Simulation summary

## Sr₆Y₂Ga₄O₁₅ (C2), electron carriers
r2SCAN+SOC results
Seebeck coefficient at 300 K (doping 1e+18 per cm³): -382 μV/K
Seebeck coefficient at 300 K (doping 1e+19 per cm³): -194 μV/K
Seebeck coefficient at 300 K (doping 1e+20 per cm³): -59 μV/K